Computed values

According to r2SCAN+rVV10, BiSb3Te6 [R-3m] has an energy of exfoliation of 20.0 meV/Å², an E$_{exf}$ of 64 meV per atom and an ionisation energy of the monolayer of 5.23 eV.
According to r2SCAN+D3(BJ)-ATM, KF$_{2}$ [R$\bar{3}$m, no. 166] (remark: without LO-TO splitting) has a highest optical phonon frequency at Γ of 550 cm-1.
According to r²SCAN, HfCu$_{8}$In$_{3}$ [R3m, no. 160] has an elastic constant C$_{11}$ of 212 GPa, an elastic constant C$_{12}$ of 97.9 GPa, an elastic constant C$_{13}$ of 85.4 GPa, an elastic constant C$_{33}$ of 223 GPa, an elastic constant C$_{44}$ of 54.7 GPa and an elastic constant C$_{14}$ of -8.9 GPa.
According to r2SCAN+rVV10, Cs$_{8}$As$_{2}$Te [Immm, no. 71] has a formation enthalpy of -0.69 eV per atom.
At the r2SCAN+rVV10 level, the 155Gd Mössbauer spectrum of GdHBrCl [P-3m1] shows a δ(Gd) relative to the SmPd$_{3}$ source of 0.60 mm/s, an e²qQ for Gd of 4.96 mm/s, a Gd-site V$_{zz}$ of 11.3 ×10²¹ V/m² and an EFG asymmetry parameter η at the Gd site of 0.00.
According to r²SCAN, Fe$_{4}$Rh$_{2}$Ir$_{3}$ [C2/m, no. 12] has an atomic volume of 13.3 Å³/atom.
At the GGA-PBEsol level, a neutral Pd vacancy (site 4 of 4) in Pd13Tl9 [P-3m1] (44-atom cell) shows a density of states N(E) averaged over approximately E$_{F}$ ± 0.4 eV of 0.372 states/eV per atom.
At the r2SCAN+rVV10 level, monolayer Bi$_{2}$Te$_{3}$ stacked on monolayer In2Se3-down shows an areal binding energy of 12.6 meV/Å², an interlayer distance of 3.59 angstrom and a dipole-induced potential step at the interface of 0.000273 eV.